Simulation summary

Cr3B4 in Immm by r2SCAN meta-GGA → fractional change in magnetic moment per fractional change in volume 3.23, incompressibility K 214 GPa
Li2SrSiO4 in P3121 by r2SCAN shifted to the HSE06 gap → long-wavelength limit of the optical refractive index n∞ 1.65, optical permittivity ε_opt 2.73, index of refraction at 589 nm 1.67, double refraction at long wavelengths 0.003, Δn(589 nm) 0.003, reciprocal dispersive power 67
Ti(0001) deposited on Hf-terminated SrHfO3(101) by r2SCAN+rVV10 with HSE06 band edges → n-type Schottky barrier 1.43 eV
Sr2H3Br in P-3m1 by r2SCAN meta-GGA → magnitude of CQ(Br) 19.0 MHz, position of the highest-frequency peak in the bromine NQR spectrum 9.48 MHz
Ba2Pt2In3Sn in Cm by r2SCAN meta-GGA → real part of the dielectric function at 633 nm -1.7, imaginary part of the dielectric function at 633 nm 15
CaTi2O4-type MgAl2O4, (130) surface, terminated by MgO over 2 O by r2SCAN meta-GGA → surface energy 1.31 J m-2; vs experiment: MgAl2O4 (spinel, Fd-3m): mean surface energy = 1.8 J/m² (surface enthalpy, derived indirectly, oxide melt solution calorimetry)
Cd3Mn3Se4Te2 in P3m1 by r2SCAN meta-GGA (remark: not the ground state) → density 5.062 g/cm^3, average nearest-neighbor distance 2.608 Å, lattice parameter a 4.366 Å, length of lattice vector c 21.32 Å, average distance from the Cd site to its 4 nearest neighbors 2.696 Å
BaTb2ZnO5 in Pnma by r2SCAN meta-GGA → first moment of the normalized barium partial phonon density of states 97 cm-1, first moment of the normalized terbium partial phonon density of states 148 cm-1, first moment of the normalized zinc partial phonon density of states 197 cm-1, first moment of the normalized oxygen partial phonon density of states 373 cm-1
Ca2Zr3O8 in C2/m, N on O's site, site 4i at 0.1 0 0.41 by r2SCAN with HSE06 band edges → (3+/2+) defect level below the bottom of the conduction band 4.86 eV, (2+/1+) defect level above the top of the valence band 0.96 eV, (2+/1+) defect level below the bottom of the conduction band 4.44 eV, (1+/0) defect level above the top of the valence band 1.29 eV, (1+/0) defect level below the bottom of the conduction band 4.10 eV
TiV14W in Cmmm by r2SCAN meta-GGA → titanium 3d occupation number per atom 3.0, occupied Ti 3d band center relative to the Fermi level -1.51 eV, vanadium 3d occupation number per atom 4.0, occupied V 3d band center relative to the Fermi level -1.36 eV, tungsten 5d occupation number per atom 5.2, occupied W 5d band center relative to the Fermi level -2.14 eV
Mg2CoF6 in R3 by HSE06 hybrid DFT → largest magnitude of the magnetisation integrated over one Co-centred atomic sphere 2.64 μ_B
Ti2TaCu6 in P6/mmm by r2SCAN meta-GGA → G-modulus 74.7 GPa, modulus of elasticity 195 GPa, Poisson's ratio σ 0.30, density 9.22 g/cm^3, incompressibility K 164 GPa, universal elastic anisotropy index 0.61
Cs2CuSbSe4 in I-4, (301) surface by r2SCAN meta-GGA (remark: may be polar) → surface energy 0.24 J m-2
HgCdAsBr in Pmma by r2SCAN+rVV10 shifted to the HSE06 gap → calculated energy difference ΔE (absorption onset minus band gap) 0.33 eV, energy at which direct absorption first reaches 10 per micrometre 2.85 eV, direct optical absorption coefficient α at λ = 589 nm 0.020 per μm, theoretical maximum power conversion efficiency of a 0.5 μm thick solar cell from direct absorption 13.3 %
Ti6CrBi2 in P-62m by r2SCAN meta-GGA → density 7.43 g/cm^3
MgAuO2 in Cmmm, at 300 K by r2SCAN meta-GGA → median mean free path of heat carriers 40 nm, median group speed of heat-conducting phonon modes 3.0 km s⁻¹, median lifetime of the phonons responsible for heat conduction 15 ps
Mg2RhZn in Cmcm by r2SCAN meta-GGA → second-order elastic constant C11 127 GPa, second-order elastic constant C12 50.8 GPa, second-order elastic constant C13 40.3 GPa, second-order elastic constant C22 166 GPa, second-order elastic constant C23 63.2 GPa, second-order elastic constant C33 161 GPa
Ti2Mo2Tc2Al in R-3m, (11-23) surface by r2SCAN meta-GGA → work function Φ 4.19 eV
Sc2RuZn3 in P63/mmc by r2SCAN meta-GGA → formation energy -0.43 eV per atom
Ba4Bi2O in I4/mmm, hole carriers by HSE06 + spin-orbit coupling → 900 K Seebeck coefficient when doped to 1e+18 carriers per cubic centimeter 153 uV/K, 900 K Seebeck coefficient when doped to 1e+19 carriers per cubic centimeter 294 uV/K, 900 K Seebeck coefficient when doped to 1e+20 carriers per cubic centimeter 137 uV/K, 900 K Seebeck coefficient when doped to 1e+21 carriers per cubic centimeter 54 uV/K
KRbTe in F-43m by WC → formation energy -1.10 eV per atom
Sr2Rh4AgSb3 in P-4m2 by r2SCAN meta-GGA → real part of the dielectric function at 633 nm -1.2, imaginary part of the dielectric function at 633 nm 14
BaRu2Xe5F22 in Fmmm by r2SCAN meta-GGA → second-order elastic constant C44 8.6 GPa, second-order elastic constant C55 9.4 GPa, second-order elastic constant C66 -0.1 GPa
SrCuBiSe3 in P21/m by optB88-vdW (remark: doubtful) → mh* (harmonic average over directions) 1.222 m0
CsKAgF6 in C2 by r2SCAN meta-GGA → valence-band separation Ev1 − Ev2 within the VBM spin channel 1.17 eV, energy distance to the opposite-spin VBM 1.03 eV
InGaS3 in Cmc21, magnesium-on-indium substitution (Mg_In) by r2SCAN+rVV10 with HSE06 band edges (remark: further charges may be stable) → no. of unpaired electrons for defect charge +3 0.00, no. of unpaired electrons for defect charge +1 0.00, no. of unpaired electrons for defect charge 0 1, no. of unpaired electrons for defect charge -1 0.00
RaCN2 in I4/mcm by r2SCAN meta-GGA → atomic volume 17.7 Å³ per atom
KTaWO6 in Ima2 by r2SCAN meta-GGA → magnitude of CQ(Ta) 753 MHz, position of the highest-frequency peak in the tantalum NQR spectrum 157 MHz, zz component of the W electric-field-gradient tensor in its principal axis system 36.7 ×10²¹ V/m², EFG asymmetry parameter η at the W site 0.06
Pb3SnSeTe3 in P4/mmm, +2% biaxial strain in the (001) plane by GAM → lowest optical-branch frequency at the BZ center (negative for an imaginary mode) -79.39 cm-1
Sr3PdAs4 in Immm by r2SCAN+rVV10 → G-modulus 27.0 GPa, modulus of elasticity 69.7 GPa, Poisson's ratio σ 0.29, density 5.17 g/cm^3, incompressibility K 54.5 GPa, universal elastic anisotropy index 0.49
Li3BS3 in Pnma by r2SCAN meta-GGA → root-mean-square displacement of Li along one axis at 298 K 0.163 Å, root-mean-square displacement of B along one axis at 298 K 0.118 Å, root-mean-square displacement of S along one axis at 298 K 0.130 Å
Au2AlBSe4 in I-4, on the lattice of Ag2AlBSe4 by WC+SOC (remark: doubtful: the gap is so narrow that the bands may be crossed or inverted) → calculated band-gap energy 0.04 eV